DFT results

crystal & space group & method & result \\
\hline
Tl₄HfS₄ & P1̄ & r2SCAN+rVV10 shifted to the HSE06 gap & calculated onset energy in excess of the band gap Eg 0.26 eV; direct absorption onset at α = 10 μm⁻¹ 2.70 eV; α_direct at λ = 589 nm 0.00 per μm; maximum theoretical PV efficiency for a 0.5-micrometer-thick absorber (direct absorption only) 14.3 % \\
Ca₅Ga₂P₆ & Pbam & r2SCAN shifted to the HSE06 gap & calculated onset energy in excess of the band gap Eg 0.68 eV; direct absorption onset at α = 10 μm⁻¹ 2.52 eV; α_direct at λ = 589 nm 6.5 per μm; maximum theoretical PV efficiency for a 0.5-micrometer-thick absorber (direct absorption only) 18.7 % \\
U₃O₇S & Pm & r2SCAN+U shifted to the HSE06 gap & calculated onset energy in excess of the band gap Eg 0.02 eV; direct absorption onset at α = 10 μm⁻¹ 2.27 eV; α_direct at λ = 589 nm 0.00 per μm; maximum theoretical PV efficiency for a 0.5-micrometer-thick absorber (direct absorption only) 16.9 % \\
V₃SeCl₇ & Cm & r2SCAN+U+rVV10 shifted to the HSE06 gap & calculated onset energy in excess of the band gap Eg 0.00 eV; direct absorption onset at α = 10 μm⁻¹ 2.52 eV; α_direct at λ = 589 nm 0.00 per μm; maximum theoretical PV efficiency for a 0.5-micrometer-thick absorber (direct absorption only) 16.4 % \\
RbSeS₂ & P1 & r2SCAN+rVV10 shifted to the HSE06 gap & calculated onset energy in excess of the band gap Eg 0.02 eV; direct absorption onset at α = 10 μm⁻¹ 2.15 eV; maximum theoretical PV efficiency for a 0.5-micrometer-thick absorber (direct absorption only) 22.1 % \\
Sc2CI2 & P-3m1 & r2SCAN+rVV10 shifted to the HSE06 gap & calculated onset energy in excess of the band gap Eg 1.23 eV; direct absorption onset at α = 10 μm⁻¹ 1.97 eV; α_direct at λ = 589 nm 21 per μm; maximum theoretical PV efficiency for a 0.5-micrometer-thick absorber (direct absorption only) 6.0 % \\
LiY₄CuO₈ & Cmmm & r2SCAN shifted to the HSE06 gap & calculated onset energy in excess of the band gap Eg 0.75 eV; direct absorption onset at α = 10 μm⁻¹ 3.33 eV; α_direct at λ = 589 nm 0.00 per μm; maximum theoretical PV efficiency for a 0.5-micrometer-thick absorber (direct absorption only) 4.5 % \\
Tl₃AgNp₂S₆ & C2/m & r2SCAN+rVV10 shifted to the HSE06 gap & calculated onset energy in excess of the band gap Eg 0.19 eV; direct absorption onset at α = 10 μm⁻¹ 2.42 eV; α_direct at λ = 589 nm 4.0 per μm; maximum theoretical PV efficiency for a 0.5-micrometer-thick absorber (direct absorption only) 21.8 % \\
Sr2Ac3PaN6 & C2/m & r2SCAN shifted to the HSE06 gap & calculated onset energy in excess of the band gap Eg 0.31 eV; direct absorption onset at α = 10 μm⁻¹ 2.45 eV; α_direct at λ = 589 nm 8.7 per μm; maximum theoretical PV efficiency for a 0.5-micrometer-thick absorber (direct absorption only) 22.6 % \\
Cs3HgF6 & P21/c & r2SCAN shifted to the HSE06 gap & calculated onset energy in excess of the band gap Eg 0.00 eV; direct absorption onset at α = 10 μm⁻¹ 2.18 eV; α_direct at λ = 589 nm 0.0074 per μm; maximum theoretical PV efficiency for a 0.5-micrometer-thick absorber (direct absorption only) 15.1 % \\
CsSnBr₃ & P4/mbm & r2SCAN+rVV10 shifted to the HSE06 gap & calculated onset energy in excess of the band gap Eg 0.15 eV; direct absorption onset at α = 10 μm⁻¹ 2.10 eV; α_direct at λ = 589 nm 10 per μm; maximum theoretical PV efficiency for a 0.5-micrometer-thick absorber (direct absorption only) 27.3 % \\
Cm₂Cl₃ & C2/m & r2SCAN+rVV10 shifted to the HSE06 gap & calculated onset energy in excess of the band gap Eg 0.05 eV; direct absorption onset at α = 10 μm⁻¹ 1.58 eV; α_direct at λ = 589 nm 26 per μm; maximum theoretical PV efficiency for a 0.5-micrometer-thick absorber (direct absorption only) 31.3 % \\